Pb₆S₅Te in C2/m by r2SCAN+rVV10 => formation energy per atom -0.67 eV per atom
Mg4Ag6InHg in P2/m, 1 + 1 superlattice by HSE06 => theoretical band gap 0.00 eV
ZnIr₃Sc₂ in P3̄m1 by r2SCAN => principal component of the electric field gradient at the scandium site 0.71 ×10²¹ V/m², η of the EFG at Sc 0.00, Sc quadrupolar coupling constant C_Q (absolute value) 3.77 MHz, frequency of the uppermost Sc NQR line 0.808 MHz, principal component of the electric field gradient at the zinc site -0.92 ×10²¹ V/m², η of the EFG at Zn 0.00
Na2GeOS2 in Cmc21 by r2SCAN => effective mass of electrons 0.44 mₑ
Pt₂TeSe in R3m by r2SCAN+rVV10 => unscreened free-carrier plasma energy ħω_p 5.94 eV, minimum Drude plasma frequency over polarization directions 4.73 eV, lowest volume plasmon energy E_p 15.84 eV, α_s (opaque sample) 38 %, VLT (10 nm film) 20 %, hyperbolic spectral bandwidth Δ(ħω) 0.00 eV
HgCsAsO₄ in P2₁/m by r2SCAN => formation energy per atom -1.31 eV per atom
Mg2CuZn3 in R-3m by r2SCAN => N(E_F) 0.22 per eV per atom
SrTiB₂O₆ in R3̄ by r2SCAN => principal component of the electric field gradient at the oxygen site 5.57 ×10²¹ V/m², η of the EFG at O 0.96, O quadrupolar coupling constant C_Q (absolute value) 3.45 MHz, frequency of the uppermost O NQR line 0.918 MHz
InGaP₂ (112) [P4̄m2] [zincblende (110)]/BeTe (110) [F4̄3m] heterostructure by r2SCAN+rVV10 with dielectric-dependent hybrid r2SCAN band edges (remark: not checked against measurements) => valence-band offset (InGaP₂ minus BeTe) -0.04 eV, conduction-band offset (InGaP₂ minus BeTe) -0.87 eV
InZr₄Mg in Cmmm by r2SCAN => In quadrupolar coupling constant C_Q (absolute value) 176 MHz, frequency of the uppermost In NQR line 29.4 MHz
C12H8CuN2O4 in Cc by r2SCAN+rVV10 shifted to the HSE06 gap => n at 589 nm along the indicatrix axis 25° from the crystallographic c axis 1.61, index of refraction at 32° to the a-axis for a wavelength of 589 nm 1.66, n_b(589 nm) 1.69
Mo₂Cu₃O₉ in P1̄ by r2SCAN => hull distance 2 meV per atom, cohesive energy of the solid 4.99 eV per atom, crystallographic density D_x 4.65 g/cm^3
L10 MnIr in P4/mmm by r2SCAN => unscreened free-carrier plasma energy ħω_p 5.15 eV, minimum Drude plasma frequency over polarization directions 4.20 eV, α_s (opaque sample) 38 %, VLT (10 nm film) 8 %, hyperbolic spectral bandwidth Δ(ħω) 0.00 eV, mean imaginary part of the interband dielectric function from 800 to 2500 nm 26
YIr6Ge3Si in P-6m2 by r2SCAN => K_0 241 GPa
Re₂MnAc₃N₈ in P3̄m1 by r2SCAN => mean Bader atomic volume of manganese 9.5 Å^3, mean Bader atomic volume of actinium 22.0 Å^3, mean Bader atomic volume of rhenium 12.2 Å^3, mean Bader atomic volume of nitrogen 14.5 Å^3
ScSi2O6 in P21/m by r2SCAN (remark: the magnetic order is undecided) => net magnetization 0.06 Bohr magnetons per atom
PdYBC in P4/nmm, (100) surface, 5.6 Å film by BEEF-vdW => density of states N(E) averaged over approximately E_F ± 0.2 eV 0.368 states/eV per atom
Zn₄Cd₂SeS₅ in P1 by PBEsol => theoretical E_g (direct) 1.453 eV
BiIn2Te4 in P4/nnc by r2SCAN+SOC (remark: The undoped crystal's own electrons and holes change the coefficient by 10 μV/K or more up to 10¹⁸ per cm³ at 900 K, and the second set's often at heavier doping and lower temperature too. Those values hang on the gap, and on giving electrons and holes the same relaxation time. r2SCAN usually makes a gap too narrow. HSE06 gives these bands a gap of 1.17 eV) => intrinsic thermopower at 600 K 659 μV K⁻¹, intrinsic thermopower at 900 K 446 μV K⁻¹
WPdSrO₆ in P312 by r2SCAN => electron Fröhlich parameter α_e 4.34, electron polaron binding energy 228 meV, conduction-band polaron mass 8.5 mₑ, valence-band Fröhlich constant 3.14, stabilisation energy of the hole polaron 164 meV, polaron-renormalized hole effective mass 3.2 mₑ
IrAcAsO in P4/nmm by r2SCAN => principal component of the electric field gradient at the oxygen site 1.35 ×10²¹ V/m², η of the EFG at O 0.00, O quadrupolar coupling constant C_Q (absolute value) 0.838 MHz, frequency of the uppermost O NQR line 0.252 MHz
CaLaPdPt in Amm2 by r2SCAN => principal component of the electric field gradient at the calcium site 0.68 ×10²¹ V/m², η of the EFG at Ca 0.13, Ca quadrupolar coupling constant C_Q (absolute value) 0.672 MHz, frequency of the uppermost Ca NQR line 0.144 MHz, principal component of the electric field gradient at the lanthanum site 1.64 ×10²¹ V/m²
In₁₂Pd₆Ba in R3̄m by r2SCAN => interband contribution to ε_2 at 0.5 eV 128, interband contribution to ε_2 at 0.75 eV 71, interband contribution to ε_2 at 1 eV 53, interband contribution to ε_2 at 1.25 eV 41, interband contribution to ε_2 at 1.5 eV 29, interband contribution to ε_2 at 2 eV 21
BiAgBaS₃ in P2₁/m by r2SCAN+rVV10 => C44 22.6 GPa, C55 19.3 GPa, C66 41.1 GPa, C15 -8.3 GPa, C25 -0.5 GPa, C35 -1.5 GPa